Simulation summary

We ran r2SCAN+U+rVV10 shifted to the HSE06 gap on ordered Zr0.5Ti0.5I3 [#12] and found that its calculated excess of the optical onset over the energy gap is 0.13 eV, its direct optical absorption onset E_onset at 10 μm⁻¹ is 1.56 eV and its ideal solar cell efficiency for a 0.5 μm thick absorber with direct absorption only is 27.7 %.

When mercury gallium selenide (HgGa2Se2) [#166] is calculated with r2SCAN+rVV10 shifted to the HSE06 gap, the calculated excess of the optical onset over the energy gap is 0.28 eV, the direct optical absorption onset E_onset at 10 μm⁻¹ is 2.66 eV, the direct contribution to the absorption coefficient at 589 nm is 1.1 per μm and the ideal solar cell efficiency for a 0.5 μm thick absorber with direct absorption only is 19.6 %.

We ran r2SCAN+rVV10 shifted to the HSE06 gap on MgCdTeSe [#9] and found that its calculated excess of the optical onset over the energy gap is 0.12 eV, its direct optical absorption onset E_onset at 10 μm⁻¹ is 3.49 eV, its direct contribution to the absorption coefficient at 589 nm is 0.00 per μm and its ideal solar cell efficiency for a 0.5 μm thick absorber with direct absorption only is 13.2 %.

We ran r2SCAN+U+rVV10 shifted to the HSE06 gap on Mo2OCl8 [#12] and found that its calculated excess of the optical onset over the energy gap is 0.25 eV and its ideal solar cell efficiency for a 0.5 μm thick absorber with direct absorption only is 23.9 %.